Zr2CrPd9 (P4/mmm) by DFT-r2SCAN -> shear modulus G 80.1 GPa, Young modulus 208 GPa, Poisson coefficient 0.30, mass per unit volume 10.5 g/cm³, B 174 GPa, universal anisotropy index A^U 0.33
Ru2Ir3Be (P4/mmm) by DFT-r2SCAN -> shear modulus G 213 GPa, Young modulus 527 GPa